First-principles data

SrAs2 [P21/m] | MACE-MPA-0 (machine-learned potential) | unit cell volume (6 atoms) 156.1 Å³ | volume per atom 26.02 Å³
NbMoN2 [P-6] | DFT (PBEsol) | unit cell volume (12 atoms) 130.4 Å³
LaPtCd [P-62m] | DFT (r2SCAN) | unit cell volume 214.0 Å³ | number of atoms in the cell 9
Ba2SrP2O8 [R-3m] | DFT (r2SCAN) | unit cell volume (hexagonal axes) 553.4 Å³ | number of formula units Z 3
Rb2PdH2 [I4/mmm] | DFT (r2SCAN) | unit cell volume 236.7 Å³ | number of atoms in the cell 10 | volume per atom 23.67 Å³
rock-salt ZrN | DFT (PBEsol) | unit cell volume 94.33 Å³ | number of atoms in the cell 8
BaSrHf2O6 [Fm-3m] | DFT (PBEsol) | unit cell volume 560.2 Å³ | number of atoms in the cell 40
Al2Cu2Ag [P4/mbm] | DFT (PBEsol) | unit cell volume (Z = 2) 139.8 Å³
AlCuGe2As4 [I-4] | hybrid DFT (HSE06) | unit cell volume 355.8 Å³ | number of atoms in the cell 16
SnSb2Te4 [R-3m] | rVV10 | unit cell volume (hexagonal axes, Z = 3) 715.5 Å³
Zn3CuTi4 [P4/mmm] | DFT (r2SCAN) | unit cell volume (8 atoms) 120.6 Å³
Sn6PdCo [R-3] | DFT (r2SCAN) | unit cell volume (hexagonal axes) 569.2 Å³ | number of formula units Z 3
In2ScGaN4 [Cm] | r2SCAN+rVV10 | unit cell volume 183.4 Å³ | number of atoms in the cell 16
In2PtCa [Cmcm] | DFT (r2SCAN) | unit cell volume 362.4 Å³ | number of atoms in the cell 16 | volume per atom 22.65 Å³
Pd8BaP [Fm-3m] | DFT (r2SCAN) | unit cell volume 777.2 Å³ | number of atoms in the cell 40
NaNi2ScO6 [C2/m] | r2SCAN+U+rVV10 | unit cell volume 240.8 Å³ | number of formula units Z 2 | volume per atom 12.04 Å³
A15 OsMo3 | r2SCAN+rVV10 | unit cell volume 121.8 Å³ | number of atoms in the cell 8
HgPbTl2Br4 [C2/m] | r2SCAN+rVV10 | unit cell volume 523.7 Å³ | number of formula units Z 2
Al2TeSe [R3m] | r2SCAN+D3(BJ) | unit cell volume (hexagonal axes) 336.0 Å³ | number of atoms in the cell 12
Sr2CuO3 [Immm] | DFT (PBEsol) | unit cell volume (Z = 2) 171.8 Å³ | volume per atom 14.31 Å³
Sn8Ge3Si5 [Pm] | PET-OMAD-S (machine-learned potential) | unit cell volume 433.6 Å³ | number of formula units Z 1 | volume per atom 27.10 Å³
TiTa2CN2 [Ama2] | SevenNet-l3i5 (machine-learned potential) | unit cell volume 273.2 Å³ | number of formula units Z 4 | volume per atom 11.38 Å³
YTeSe [Cmcm] | r2SCAN+rVV10 | unit cell volume (Z = 4) 333.7 Å³ | volume per atom 27.81 Å³
Sc5Si2Te2 [Cmce] | DFT (r2SCAN) | unit cell volume (36 atoms) 771.8 Å³ | volume per atom 21.44 Å³